Calculated properties

PbMnF6 (lead manganese fluoride) (R-3m) by LDA+U (remark: other calculations of this phase find no net moment) => magnetic moment 3.00 μB/formula unit
D022 VPd3 (I4/mmm) by DFT (PBE) => total spin moment per formula unit 0.47 μB
RbHfOF3 (P-3m1) by HSE06 hybrid DFT => total spin moment per formula unit 0.00 μB
MgRuO4 (magnesium ruthenium oxide) (Cmmm) by r2SCAN meta-GGA => magnetic moment 0.00 μB per formula unit
RuSi (F-43m) by HSEsol => magnetic moment 0.00 μB/formula unit
Cs-Au-Tl-In compound CsAuTlIn3 (P4/nmm) by r2SCAN+rVV10 => net moment per formula unit 0.00 μB
Hf-W compound HfW (Pm-3m) by DFT (PBE) => total magnetic moment 0.00 μB per formula unit
Ta-Mo-Co compound TaMoCo6 (P-6m2) by r2SCAN meta-GGA => M_tot 0.00 μB per formula unit
Cs3Zn2F7 (cesium zinc fluoride) (I4/mmm) by r2SCAN+rVV10 => magnetic moment 0.00 μB/formula unit
Co-Ni-Cu compound Co8Ni3Cu3 (R-3m) by r2SCAN meta-GGA (remark: the magnetic order is undecided) => total magnetic moment 16.67 μB per formula unit
Fe7GaN2 (iron gallium nitride) (P4/mmm) by HSE06 hybrid DFT (remark: another spin order may be lower) => magnetic moment 17.49 μB per formula unit
FeAuZn (P4/nmm) by HSE12s (remark: other calculations of this phase find no net moment) => total spin moment per formula unit 2.99 μB